crystal & space group & theory & remark & total spin moment per formula unit [μB] \\
\hline
GaCoBaN₂ & I4/mmm & r2SCAN meta-GGA & - & 0.00 \\
CrInCl₂F & P4/mmm & r²SCAN+U & - & 0.00 \\
InFe₂Si & P4/mmm & r²SCAN+SOC & another spin order may be lower & 3.28 \\
α-tungsten disilicide & - & r²SCAN+rVV10 & - & 0.00 \\
Cr3NiB6 & Amm2 & r2SCAN meta-GGA & - & 0.00 \\
Al₄Ce & I4/mmm & DFT (PBEsol) & - & 0.65 \\
copper indium sulfide & Pna2₁ & DFT (PBE) & - & 0.00 \\
GaAlO3 & R3c & r2SCAN meta-GGA & - & 0.00 \\
rock-salt europium monoxide & - & optB86b-vdW & - & 6.9 \\
CdK₂O₂ & Pbcn & r²SCAN+rVV10 & - & 0.00 \\
lead iodide & P-3m1 & HSE06+D3 & - & 0.00 \\
ganomalite (MnPb₉Ca₅Si₉O₃₃) & - & r2SCAN meta-GGA & the magnetic order is undecided & 5.00 \\
CoCa₂TeO₆ & P2₁/c & r²SCAN+U & - & 0.00 \\
GaFe₃Si₂ & P6/mmm & HSE06 hybrid DFT & other calculations of this phase find no net moment & 6.14 \\
Ag2BrCl & P3m1 & HSE06 hybrid DFT & - & 0.00 \\
Hf₂GeSeS₄ & R-3m & r2SCAN meta-GGA & - & 0.00 \\